Computed values

According to r2SCAN+U+rVV10, Cs$_2$LiCu$_2$Br$_6$ (space group C2/m) has an energy above the ground-state hull of 23 meV/atom and a density of 4.43 g/cm3. At the r2SCAN+U level, Sr$_3$Mn$_2$VO$_9$ (space group P2/c) shows an energy above the ground-state hull of 48 meV/atom and a density of 5.50 g/cm3. According to DFT-r2SCAN, Li$_5$NCl$_2$ (space group R-3m) has an energy above the ground-state hull of 0.0 meV/atom, a cohesive energy per atom of 3.18 eV atom⁻¹ and a density of 1.83 g/cm3. At the DFT-r2SCAN level, alpha-calcium tetrahydroborate (space group Fddd) shows an energy above the ground-state hull of 0.0 meV/atom, a cohesive energy per atom of 3.42 eV atom⁻¹ and a density of 1.11 g/cm3. In the lab, Ca(BH4)2 (phase not stated) shows a density of 1.069 g/cm³. According to DFT-r2SCAN, NaAg4F5 (space group I4/m) has an energy above the ground-state hull of 7 meV/atom, a cohesive energy per atom of 3.21 eV atom⁻¹ and a density of 6.66 g/cm3. According to r2SCAN+rVV10, trifluorophosphine oxide (POF$_3$) (space group P-3m1) has an energy above the ground-state hull of 0.0 meV/atom, a cohesive energy per atom of 4.48 eV atom⁻¹ and a density of 2.48 g/cm3. In experiments on POF3 (phase not stated), the density is 1.7 g/cm³ (at the melting point). At the r2SCAN+rVV10 level, TaCu$_3$Po$_4$ (space group P-43m) shows an energy above the ground-state hull of 14 meV/atom, a cohesive energy per atom of 3.85 eV atom⁻¹, a density of 9.14 g/cm3 and a SOC-corrected formation energy of 0.049 eV atom⁻¹. According to DFT-r2SCAN, ytterbium fluoride selenite (Yb(SeO$_3$)F) (space group P-1) has an energy above the ground-state hull of 0.0 meV/atom, a cohesive energy per atom of 4.69 eV atom⁻¹, a density of 5.67 g/cm3 and a SOC-corrected formation energy of -2.387 eV atom⁻¹. According to DFT-r2SCAN, Ca2(O2)F2 (space group C2/m) has an energy above the ground-state hull of 5 meV/atom, a cohesive energy per atom of 5.13 eV atom⁻¹ and a density of 3.18 g/cm3. According to r2SCAN+U, YFe$_2$O$_4$ (space group P-1) has an energy above the ground-state hull of 39 meV/atom and a density of 4.97 g/cm3. According to r2SCAN+rVV10, C$_{12}$H$_{14}$CoF$_2$N$_2$O$_8$ (space group C2/m) has an energy above the ground-state hull of 201 meV/atom, a cohesive energy per atom of 4.85 eV atom⁻¹ and a density of 1.92 g/cm3. According to DFT-r2SCAN, Na$_3$AgF$_6$ (space group P2$_1$/c) has an energy above the ground-state hull of 23 meV/atom, a cohesive energy per atom of 3.43 eV atom⁻¹ and a density of 3.69 g/cm3.